Simulation summary

Crystal  Symmetry  Theory  Result
MoMn3AlAs4  Cmc21  r2SCAN+rVV10  volume of the conventional unit cell (144 atoms) 2573 Å³
BaSrPt<sub>2</sub>Sb<sub>6</sub>  #38  MACE-MPA-0 (machine-learned potential)  unit cell volume 565.7 Å³; number of atoms in the cell 20; volume per atom 28.29 Å³
Mg<sub>3</sub>VNi<sub>4</sub>  #166  r²SCAN  unit cell volume (hexagonal axes, 24 atoms) 315.6 Å³
TaMoRe2  Fm-3m  r²SCAN  unit cell volume (16 atoms) 251.0 Å³